First-principles data

- Cs2CeI4Cl2 (I4/mmm): DFT-r2SCAN magnetic moment 0.00 μB per formula unit
- Pt-Ni-Cu compound Pt5Ni4Cu (P4/mmm): DFT-PBEsol (remark: another spin order may be lower) magnetic moment 3.79 μB/formula unit
- Cu-Ag compound Cu11Ag9 (Cm): DFT-r2SCAN total spin moment per formula unit 0.00 μB
- gadolinium nickel phosphide (GdNiP) (P63/mmc): PBE+U total spin moment per formula unit 7.27 μB